According to DFT-r2SCAN, NiPd [Pmma] has a colour CIELAB (L*) of 84, a colour CIELAB (a*) of 1, a colour CIELAB (b*) of 2 and a colour CIELAB (C*) of 3.

At the DFT-r2SCAN level, ZrFe2SiP [I4mm] shows a colour CIELAB (L*) of 70, a colour CIELAB (a*) of 2, a colour CIELAB (b*) of 2 and a colour CIELAB (C*) of 3.

At the DFT-r2SCAN level, Mg6IrZn12 [R-3] shows a colour CIELAB (L*) of 88, a colour CIELAB (a*) of 0.00, a colour CIELAB (b*) of 2 and a colour CIELAB (C*) of 2.

At the DFT-r2SCAN level, CuInTiS4 [Imma] shows a colour CIELAB (L*) of 57, a colour CIELAB (a*) of 10, a colour CIELAB (b*) of -3 and a colour CIELAB (C*) of 10.

According to DFT-r2SCAN, BaSrAgSn [F-43m] has a colour CIELAB (L*) of 74, a colour CIELAB (a*) of -5, a colour CIELAB (b*) of -12 and a colour CIELAB (C*) of 13.

According to DFT-r2SCAN, HfRh4Zn2Sn [P4/mmm] has a colour CIELAB (L*) of 78, a colour CIELAB (a*) of -1, a colour CIELAB (b*) of 2 and a colour CIELAB (C*) of 2.

At the DFT-r2SCAN level, CuZnSe2 [P3m1] shows a colour CIELAB (L*) of 32, a colour CIELAB (a*) of 8, a colour CIELAB (b*) of -14 and a colour CIELAB (C*) of 16.

At the r2SCAN+rVV10 level, La4AsP3 [Cmmm] shows a colour CIELAB (L*) of 63, a colour CIELAB (a*) of 3, a colour CIELAB (b*) of 1 and a colour CIELAB (C*) of 3.

According to DFT-r2SCAN, Co8Ir [I4/mmm] has a colour CIELAB (L*) of 84.

At the r2SCAN+rVV10 level, Ag2AuAsSe4 [I-4] shows a colour CIELAB (L*) of 64, a colour CIELAB (a*) of -3, a colour CIELAB (b*) of -7 and a colour CIELAB (C*) of 7.

At the DFT-r2SCAN level, SrCoGe2 [R-3m] shows a colour CIELAB (L*) of 70, a colour CIELAB (a*) of 2, a colour CIELAB (b*) of 8 and a colour CIELAB (C*) of 9.

At the r2SCAN+rVV10 level, La4SbTe7 [P-4m2] shows a colour CIELAB (L*) of 60, a colour CIELAB (a*) of -1, a colour CIELAB (b*) of -9 and a colour CIELAB (C*) of 9.

At the DFT-r2SCAN level, Ir5B4 [P6_3/mmc] shows a colour CIELAB (L*) of 74, a colour CIELAB (a*) of 3, a colour CIELAB (b*) of -2 and a colour CIELAB (C*) of 4.

At the DFT-r2SCAN level, PdPt2Ag4 [R-3m] shows a colour CIELAB (L*) of 82, a colour CIELAB (a*) of 1, a colour CIELAB (b*) of 3 and a colour CIELAB (C*) of 3.

According to DFT-r2SCAN, Sr2PdAg3Ga4 [P-4m2] has a colour CIELAB (L*) of 89, a colour CIELAB (a*) of -2, a colour CIELAB (b*) of 7 and a colour CIELAB (C*) of 7.

At the DFT-r2SCAN level, Y3ZnAl2 [P-3m1] shows a colour CIELAB (L*) of 81, a colour CIELAB (a*) of 0.00, a colour CIELAB (b*) of 1 and a colour CIELAB (C*) of 1.

At the DFT-r2SCAN level, Sc5InAl4 [P4/mmm] shows a colour CIELAB (L*) of 81, a colour CIELAB (a*) of -1, a colour CIELAB (b*) of 4 and a colour CIELAB (C*) of 4.

At the DFT-r2SCAN level, Hf2ZrMo [P4/mmm] shows a colour CIELAB (L*) of 76, a colour CIELAB (a*) of 3, a colour CIELAB (b*) of 6 and a colour CIELAB (C*) of 7.

At the DFT-r2SCAN level, CrPt5Sb [P4/mmm] shows a colour CIELAB (L*) of 84, a colour CIELAB (a*) of -1, a colour CIELAB (b*) of 0.00 and a colour CIELAB (C*) of 1.

According to DFT-r2SCAN, Nb7Fe3B8 [P6/mmm] has a colour CIELAB (L*) of 77, a colour CIELAB (a*) of 0.00, a colour CIELAB (b*) of 2 and a colour CIELAB (C*) of 2.

At the DFT-r2SCAN level, RuPtGa2 [P4/mmm] shows a colour CIELAB (L*) of 76, a colour CIELAB (a*) of -1, a colour CIELAB (b*) of 4 and a colour CIELAB (C*) of 4.

At the DFT-r2SCAN level, LaY2Rh3 [P-3m1] shows a colour CIELAB (L*) of 72, a colour CIELAB (a*) of 5, a colour CIELAB (b*) of 2 and a colour CIELAB (C*) of 6.

According to DFT-r2SCAN, Zr2TaAg [Pmmm] has a colour CIELAB (L*) of 82, a colour CIELAB (a*) of -4, a colour CIELAB (b*) of 8 and a colour CIELAB (C*) of 9.

At the DFT-r2SCAN level, NbWCr4 [F-43m] shows a colour CIELAB (L*) of 83, a colour CIELAB (a*) of -1, a colour CIELAB (b*) of 1 and a colour CIELAB (C*) of 1.